{"formula": "Zn₁₆Hf₇WO₃₂", "sg": "C2/m, #12", "xc": "DFT-r2SCAN", "remark": "the magnetic order is undecided", "magnetization M [μB per atom]": 0.0}